Computed values

hexagonal Ti₅Si₃ by r2SCAN → plasma frequency 2.6 eV, rms Fermi velocity 0.29 ×10⁶ m/s, total DOS at the Fermi level (both spins) 0.46 per eV per atom, electron–phonon mass-enhancement parameter λ 0.26, λtr 0.27, phonon energy ħω where cumulative λtr(ω) reaches λtr/2 23 meV